Calculated properties

[SevenNet-0 (machine-learned potential)] Ga3Al2Sb5 (R3m, #160): volume of the unit cell (hexagonal axes) = 904.7 Å³, number of formula units Z = 3
[r2SCAN] Bi3CuO6 (P2/m, #10): volume of the unit cell = 146.0 Å³, number of formula units Z = 1
[r2SCAN] Na2O (Fm-3m, #225): volume of the unit cell (Z = 4) = 164.8 Å³, volume per atom = 13.74 Å³
[rev-vdW-DF2] Ca4LaO(BO3)3 (Cm, #8): volume of the unit cell = 464.8 Å³, number of formula units Z = 2
[HSE06] Pb2Ti3O8 (C2/m, #12): volume of the unit cell (Z = 2) = 368.9 Å³
[PBE] KBH4 (P6_3mc, #186): volume of the unit cell = 171.0 Å³, number of formula units Z = 2
[r²SCAN+rVV10] KInGe4Se6S4 (C2, #5): volume of the unit cell (32 atoms) = 1090 Å³
[r2SCAN] CrNi12Cu3 (P4/mmm): volume of the unit cell (Z = 1) = 172.2 Å³
[rev-vdW-DF2] HP3-SiS2: volume of the unit cell = 260.3 Å³, number of atoms in the cell = 12
[PBE] ordered Hf0.25Ti0.75O2 (Pmm2, #25): volume of the unit cell = 151.4 Å³, number of atoms in the cell = 12
[vdW-DF-cx] ferroelectric LiTaO3 (R3c): volume of the unit cell (hexagonal axes, Z = 6) = 319.5 Å³
[HSE06] LiAg3ZrSe4 (P-43m, #215): volume of the unit cell = 241.5 Å³, number of formula units Z = 1, volume per atom = 26.83 Å³
[r2SCAN] SrLaAuS3 (Cmcm, #63): volume of the unit cell (Z = 4) = 593.3 Å³
[r²SCAN+rVV10] Ba2CaTeO6 (Fm-3m, #225): volume of the unit cell (Z = 4) = 588.0 Å³, volume per atom = 14.70 Å³
[r2SCAN] BaSrZrTiO6 (P4_2/mmc, #131): volume of the unit cell = 267.7 Å³, number of formula units Z = 2, volume per atom = 13.38 Å³
[r2SCAN] Mn4Al3Sn (P4/nmm, #129): volume of the unit cell = 255.8 Å³, number of atoms in the cell = 16, volume per atom = 15.99 Å³
[optB86b-vdW] K3NaCu4Se4 (P-3m1): volume of the unit cell = 275.0 Å³, number of atoms in the cell = 12, volume per atom = 22.92 Å³
[r²SCAN+SOC] YLuSi2 (Pm, #6): volume of the unit cell = 83.05 Å³, number of formula units Z = 1
[rev-vdW-DF2] ordered CrAl0.5In0.5Se3 (Cm, #8): volume of the unit cell (20 atoms) = 459.8 Å³
[r²SCAN+SOC] Ga3AlNAs3 (Pmm2, #25): volume of the unit cell = 155.4 Å³, number of formula units Z = 1
[r2SCAN] B2 MnNi: volume of the unit cell = 24.90 Å³, number of formula units Z = 1, volume per atom = 12.45 Å³
[optB88-vdW] MoReS4 (R3m, #160): volume of the unit cell (hexagonal axes, Z = 3) = 332.8 Å³
[r²SCAN+rVV10] Pb8Sn7WTe16 (Cm, #8): volume of the unit cell (64 atoms) = 2086 Å³, volume per atom = 32.60 Å³
[PBEsol] Ti2Ge (I4/mcm, #140): volume of the unit cell = 189.5 Å³, number of formula units Z = 4, volume per atom = 15.79 Å³